Computed values

According to r2SCAN, La$_2$Pt$_7$Al$_{12}$ (space group P$\bar{6}$) has a La 5d projected DOS at the Fermi level (states/eV per La atom) of 0.47, a La 4f projected DOS at the Fermi level (states/eV per La atom) of 0.050, a Pt 5d projected DOS at the Fermi level (states/eV per Pt atom) of 0.13 and an Al 3p projected DOS at the Fermi level (states/eV per Al atom) of 0.19.
According to r2SCAN, Ru$_4$Al$_3$Ge (space group Pmmm) has a Ru 4d projected DOS at the Fermi level (states/eV per Ru atom) of 1.16, an Al 3p projected DOS at the Fermi level (states/eV per Al atom) of 0.13, a Ge 4s projected DOS at the Fermi level (states/eV per Ge atom) of 0.008 and a Ge 4p projected DOS at the Fermi level (states/eV per Ge atom) of 0.12.
At the r2SCAN level, Sr$_2$GaSi$_3$ (space group Pmm2) shows a Sr 4d projected DOS at the Fermi level (states/eV per Sr atom) of 0.49, a Ga 4s projected DOS at the Fermi level (states/eV per Ga atom) of 0.048, a Ga 4p projected DOS at the Fermi level (states/eV per Ga atom) of 0.23 and a Si 3p projected DOS at the Fermi level (states/eV per Si atom) of 0.21.
According to r2SCAN, Y$_4$RhPd$_2$ (space group R$\bar{3}$m) has an Y 4d projected DOS at the Fermi level (states/eV per Y atom) of 0.57, a Rh 4d projected DOS at the Fermi level (states/eV per Rh atom) of 0.24 and a Pd 4d projected DOS at the Fermi level (states/eV per Pd atom) of 0.14.
According to r2SCAN, MnFeCrSe$_4$ (space group P4$_1$22) has a Mn 3d projected DOS at the Fermi level (states/eV per Mn atom) of 0.005, a Fe 3d projected DOS at the Fermi level (states/eV per Fe atom) of 0.35, a Cr 3d projected DOS at the Fermi level (states/eV per Cr atom) of 0.021 and a Se 4p projected DOS at the Fermi level (states/eV per Se atom) of 0.009.
According to r2SCAN+rVV10, Ba3RhZn (space group Pmmn) has a Ba 5d projected DOS at the Fermi level (states/eV per Ba atom) of 1.18, a Rh 4d projected DOS at the Fermi level (states/eV per Rh atom) of 0.37 and a Zn 3d projected DOS at the Fermi level (states/eV per Zn atom) of 0.009.
According to r2SCAN, SrZnAl$_3$ (space group I$\bar{4}$m2) has a Sr 4d projected DOS at the Fermi level (states/eV per Sr atom) of 0.28, a Zn 3d projected DOS at the Fermi level (states/eV per Zn atom) of 0.009 and an Al 3p projected DOS at the Fermi level (states/eV per Al atom) of 0.22.
According to r2SCAN+U+rVV10, TlCrBrCl$_2$ (space group P4/mmm) has a Tl 6s projected DOS at the Fermi level (states/eV per Tl atom) of 0.00, a Tl 6p projected DOS at the Fermi level (states/eV per Tl atom) of 0.002, a Cr 3d projected DOS at the Fermi level (states/eV per Cr atom) of 0.57, a Br 4p projected DOS at the Fermi level (states/eV per Br atom) of 0.065 and a Cl 3p projected DOS at the Fermi level (states/eV per Cl atom) of 0.047.
According to r2SCAN, Y$_5$HfAs$_6$ (space group C2/m) has an Y 4d projected DOS at the Fermi level (states/eV per Y atom) of 0.24, a Hf 5d projected DOS at the Fermi level (states/eV per Hf atom) of 0.39, an As 4s projected DOS at the Fermi level (states/eV per As atom) of 0.001 and an As 4p projected DOS at the Fermi level (states/eV per As atom) of 0.062.
According to r2SCAN, Y$_4$ZrAg$_5$ (space group P4/mmm) has an Y 4d projected DOS at the Fermi level (states/eV per Y atom) of 0.74, a Zr 4d projected DOS at the Fermi level (states/eV per Zr atom) of 0.93 and an Ag 4d projected DOS at the Fermi level (states/eV per Ag atom) of 0.054.
According to r2SCAN, La$_6$Pt$_5$Au (space group C2/m) has a La 5d projected DOS at the Fermi level (states/eV per La atom) of 0.55, a La 4f projected DOS at the Fermi level (states/eV per La atom) of 0.080, a Pt 5d projected DOS at the Fermi level (states/eV per Pt atom) of 0.055 and an Au 5d projected DOS at the Fermi level (states/eV per Au atom) of 0.023.
According to r2SCAN+rVV10, Na2PuZr2Se6 (space group C2/m) has a Pu 6d projected DOS at the Fermi level (states/eV per Pu atom) of 0.23, a Pu 5f projected DOS at the Fermi level (states/eV per Pu atom) of 1.66, a Zr 4d projected DOS at the Fermi level (states/eV per Zr atom) of 0.77 and a Se 4p projected DOS at the Fermi level (states/eV per Se atom) of 0.056.
According to r2SCAN, PdCu$_2$Au (space group Fm$\bar{3}$m) has a Pd 4d projected DOS at the Fermi level (states/eV per Pd atom) of 0.27, a Cu 3d projected DOS at the Fermi level (states/eV per Cu atom) of 0.094 and an Au 5d projected DOS at the Fermi level (states/eV per Au atom) of 0.076.
At the r2SCAN level, MoCr$_2$Ge (space group P4$_2$/mmc) shows a Mo 4d projected DOS at the Fermi level (states/eV per Mo atom) of 0.76, a Cr 3d projected DOS at the Fermi level (states/eV per Cr atom) of 0.65, a Ge 4s projected DOS at the Fermi level (states/eV per Ge atom) of 0.023 and a Ge 4p projected DOS at the Fermi level (states/eV per Ge atom) of 0.15.
According to r2SCAN, Sc$_2$Ta (space group C2/m) has a Sc 3d projected DOS at the Fermi level (states/eV per Sc atom) of 0.72 and a Ta 5d projected DOS at the Fermi level (states/eV per Ta atom) of 0.64.
According to r2SCAN, Y$_4$GeSe$_3$ (space group Cmmm) has an Y 4d projected DOS at the Fermi level (states/eV per Y atom) of 0.55, a Ge 4s projected DOS at the Fermi level (states/eV per Ge atom) of 0.003, a Ge 4p projected DOS at the Fermi level (states/eV per Ge atom) of 0.10 and a Se 4p projected DOS at the Fermi level (states/eV per Se atom) of 0.066.
At the r2SCAN level, Ba$_3$Au$_2$ (space group R$\bar{3}$c) shows a Ba 5d projected DOS at the Fermi level (states/eV per Ba atom) of 0.67 and an Au 5d projected DOS at the Fermi level (states/eV per Au atom) of 0.020.
According to r2SCAN+rVV10, La4SbTeS2 (space group Imma) has a S 3p projected DOS at the Fermi level (states/eV per S atom) of 0.043.
At the r2SCAN level, Y5Rh2Ir (space group Pbam) shows an Y 4d projected DOS at the Fermi level (states/eV per Y atom) of 0.53, a Rh 4d projected DOS at the Fermi level (states/eV per Rh atom) of 0.20 and an Ir 5d projected DOS at the Fermi level (states/eV per Ir atom) of 0.078.
At the r2SCAN level, Zr$_3$NiAl$_2$N (space group Fd$\bar{3}$m) shows a Zr 4d projected DOS at the Fermi level (states/eV per Zr atom) of 0.45, a Ni 3d projected DOS at the Fermi level (states/eV per Ni atom) of 0.19, an Al 3p projected DOS at the Fermi level (states/eV per Al atom) of 0.11 and a N 2p projected DOS at the Fermi level (states/eV per N atom) of 0.033.
According to r2SCAN, Ti2Co5GaB2 (space group P4/mbm) has a Ti 3d projected DOS at the Fermi level (states/eV per Ti atom) of 0.66, a Co 3d projected DOS at the Fermi level (states/eV per Co atom) of 0.41, a Ga 4s projected DOS at the Fermi level (states/eV per Ga atom) of 0.018, a Ga 4p projected DOS at the Fermi level (states/eV per Ga atom) of 0.11 and a B 2p projected DOS at the Fermi level (states/eV per B atom) of 0.10.
According to r2SCAN, monoclinic erbium nickel boride ErNi₂B₂ (space group C2/c, #15) has an Er 5d projected DOS at the Fermi level (states/eV per Er atom) of 0.52, a Ni 3d projected DOS at the Fermi level (states/eV per Ni atom) of 0.47 and a B 2p projected DOS at the Fermi level (states/eV per B atom) of 0.30.
According to r2SCAN, V$_2$Se (space group C2/m) has a V 3d projected DOS at the Fermi level (states/eV per V atom) of 0.67 and a Se 4p projected DOS at the Fermi level (states/eV per Se atom) of 0.10.
At the r2SCAN level, Ti3NbAl2 (space group P-3m1) shows a Ti 3d projected DOS at the Fermi level (states/eV per Ti atom) of 1.25, a Nb 4d projected DOS at the Fermi level (states/eV per Nb atom) of 1.23 and an Al 3p projected DOS at the Fermi level (states/eV per Al atom) of 0.25.
According to r2SCAN+rVV10, La$_7$GaBi$_2$N$_2$ (space group I4/mmm) has a N 2p projected DOS at the Fermi level (states/eV per N atom) of 0.063.
According to r2SCAN, V3Co2Pt3 (space group Pmmm) has a V 3d projected DOS at the Fermi level (states/eV per V atom) of 1.05, a Co 3d projected DOS at the Fermi level (states/eV per Co atom) of 0.56 and a Pt 5d projected DOS at the Fermi level (states/eV per Pt atom) of 0.29.
According to r2SCAN, Ti$_3$InN (space group C2/m) has a Ti 3d projected DOS at the Fermi level (states/eV per Ti atom) of 0.86, an In 5s projected DOS at the Fermi level (states/eV per In atom) of 0.024, an In 5p projected DOS at the Fermi level (states/eV per In atom) of 0.21 and a N 2p projected DOS at the Fermi level (states/eV per N atom) of 0.051.
At the r2SCAN level, Sr$_2$NiPd$_4$Sn$_3$ (space group P$\bar{4}$m2) shows a Sr 4d projected DOS at the Fermi level (states/eV per Sr atom) of 0.39, a Ni 3d projected DOS at the Fermi level (states/eV per Ni atom) of 1.16, a Pd 4d projected DOS at the Fermi level (states/eV per Pd atom) of 0.26, a Sn 5s projected DOS at the Fermi level (states/eV per Sn atom) of 0.045 and a Sn 5p projected DOS at the Fermi level (states/eV per Sn atom) of 0.61.
According to r2SCAN, La$_2$VIr$_4$Si$_3$ (space group P$\bar{4}$m2) has a La 5d projected DOS at the Fermi level (states/eV per La atom) of 0.49, a La 4f projected DOS at the Fermi level (states/eV per La atom) of 0.078, a V 3d projected DOS at the Fermi level (states/eV per V atom) of 0.89, an Ir 5d projected DOS at the Fermi level (states/eV per Ir atom) of 0.26 and a Si 3p projected DOS at the Fermi level (states/eV per Si atom) of 0.27.
According to r2SCAN, orthorhombic barium calcium palladium silicide BaCaPdSi₃ (space group Fmmm, #69) has a Ba 5d projected DOS at the Fermi level (states/eV per Ba atom) of 0.40, a Ca 3d projected DOS at the Fermi level (states/eV per Ca atom) of 0.24, a Pd 4d projected DOS at the Fermi level (states/eV per Pd atom) of 0.23 and a Si 3p projected DOS at the Fermi level (states/eV per Si atom) of 0.41.
According to r2SCAN, NbPt9In2 (space group P4/mmm) has a Nb 4d projected DOS at the Fermi level (states/eV per Nb atom) of 0.13, a Pt 5d projected DOS at the Fermi level (states/eV per Pt atom) of 0.45, an In 5s projected DOS at the Fermi level (states/eV per In atom) of 0.029 and an In 5p projected DOS at the Fermi level (states/eV per In atom) of 0.074.
According to r2SCAN+U, La$_2$BiNiO$_6$ (space group P2$_1$/c) has a La 5d projected DOS at the Fermi level (states/eV per La atom) of 0.008, a La 4f projected DOS at the Fermi level (states/eV per La atom) of 0.006, a Bi 6s projected DOS at the Fermi level (states/eV per Bi atom) of 0.17, a Bi 6p projected DOS at the Fermi level (states/eV per Bi atom) of 0.001, a Ni 3d projected DOS at the Fermi level (states/eV per Ni atom) of 0.031 and an O 2p projected DOS at the Fermi level (states/eV per O atom) of 0.078.